Simulation summary

DFT-r2SCAN predicts that Zn in dilute solid solution in titanium nitride (remark: it replaces Ti; with a chemical potential of -2.86 eV for the replaced atom) has a solution energy relative to the elemental solute of 1.08 eV. DFT-r2SCAN gives a dilute Al solute in TaW7 (Im-3m) (remark: it replaces W; with a chemical potential of 0.0 eV for the replaced atom) a solution energy relative to the elemental solute of 0.33 eV. DFT-r2SCAN gives a dilute B solute on Ge's site in YNi2Ge2 (I4/mmm) (remark: with a chemical potential of -0.95 eV for the replaced atom) a solution energy relative to the elemental solute of -0.15 eV.